Calculated properties

* trigonal InSc2N3 (P-3m1, #164), +1% axial strain in the [0001] direction: rSCAN cell volume per atom 11.9 Å³/atom
* tetragonal CeSiO4 (I41/amd, #141), Cl(O), at the defect's most favorable μ limit: r2SCAN with HSE06 band edges (remark: further charges may be stable) defect formation energy at the valence band maximum (q = +1) -0.45 eV, defect formation energy at the valence band maximum (q = 0) 2.06 eV
* Al2O3, Mg migration by the vacancy mechanism, θ-phase, on Al's site, paired with a vacancy of Al, charge -4: RPA+ on r2SCAN's orbitals (remark: this method missed its lab check) migration energy along the [0 1 0] direction 2.71 eV
* monoclinic NiCa2PoO6 (P21/c, #14): r2SCAN+U AFM ordering temperature (TN) 32 K, mean-field transition temperature TMF 52 K, Weiss temperature θW -75 K, magnon bandwidth W 20 meV, maximum magnon velocity 12 km s⁻¹